{"compound": "K2Mn2Br7", "space_group": "P-1", "method": "r2SCAN+U+rVV10", "energy above hull [meV/atom]": 92, "density [g/cm³]": 3.46}
{"compound": "YScMgZn", "space_group": "P4mm", "method": "DFT (r2SCAN)", "energy above hull [meV/atom]": 34, "cohesive energy [eV/atom]": 3.06, "density [g/cm³]": 4.04}
{"compound": "Ba2ErCu3O6", "space_group": "P4/mmm", "method": "r2SCAN+U", "remark": "4f levels left out", "energy above hull [meV/atom]": 0.0, "density [g/cm³]": 6.92, "net moment without 4f moments [μB per formula unit]": 0.00}
{"compound": "ZrSeS", "space_group": "Pmn2_1", "method": "r2SCAN+rVV10", "energy above hull [meV/atom]": 5, "cohesive energy [eV/atom]": 5.60, "density [g/cm³]": 4.54}
{"compound": "CsCuNiCl6", "space_group": "C2", "method": "r2SCAN+U+rVV10", "energy above hull [meV/atom]": 105, "density [g/cm³]": 3.06}
{"compound": "KCaBeBr5", "space_group": "C2/c", "method": "r2SCAN+rVV10", "energy above hull [meV/atom]": 34, "cohesive energy [eV/atom]": 3.57, "density [g/cm³]": 3.26}
{"compound": "Ag2HfF6", "space_group": "P2_1/c", "method": "DFT (r2SCAN)", "energy above hull [meV/atom]": 74, "cohesive energy [eV/atom]": 4.67, "density [g/cm³]": 5.56, "formation energy with spin-orbit coupling [eV/atom]": -2.735}
{"compound": "NbIrCuAl", "space_group": "F-43m", "method": "DFT (r2SCAN)", "energy above hull [meV/atom]": 38, "cohesive energy [eV/atom]": 5.81, "density [g/cm³]": 10.67, "formation energy with spin-orbit coupling [eV/atom]": -0.545}